Computed values

| formula | space group | functional | result |
|---|---|---|---|
| WAs<sub>2</sub> | C2/m | r2SCAN meta-GGA | unit-cell volume 204.5 Å³; number of formula units Z 4; volume per atom 17.04 Å³ |
| Pb<sub>5</sub>SnPt<sub>6</sub> | R32 | DFT (PBEsol) | unit-cell volume (hexagonal axes) 776.7 Å³; number of formula units Z 3 |
| Zr<sub>2</sub>HfSiO<sub>8</sub> | Cm | WC | unit-cell volume 307.0 Å³; number of formula units Z 2; volume per atom 12.79 Å³ |
| AlNi | P6/mmm | EAM (force field) | unit-cell volume (Z = 3) 97.89 Å³; volume per atom 16.32 Å³ |
| IrGa3 | P42/mnm | r2SCAN meta-GGA | unit-cell volume 281.6 Å³; number of formula units Z 4 |
| InPd | P2<sub>1</sub>3 | r2SCAN meta-GGA | unit-cell volume 143.0 Å³; number of formula units Z 4 |
| CaB5As | P4mm | r2SCAN meta-GGA | unit-cell volume (Z = 1) 92.47 Å³; volume per atom 13.21 Å³ |
| InAlPO<sub>5</sub> | P1 | DFT (PBEsol) | unit-cell volume (16 atoms) 183.9 Å³ |